Simulation summary

Within r²SCAN, Ru2WGa (P4/mmm) is found to have an E_above_hull of 25 meV per atom, a cohesive energy (E_coh) of 6.06 eV/atom, a N(E_F) of 0.56 per eV per atom, a bare linear specific-heat coefficient γ_b of 5.28 mJ/(mol K²), a crystal density of 13.46 g/cm3 and a formation energy with SOC of -0.203 eV/atom.

rhombohedral Sc3C (No. 166) was studied in r²SCAN, where its E_above_hull equals 78 meV per atom, its cohesive energy (E_coh) equals 5.28 eV/atom, its N(E_F) equals 0.72 per eV per atom, its bare linear specific-heat coefficient γ_b equals 6.76 mJ/(mol K²) and its crystal density equals 3.05 g/cm3.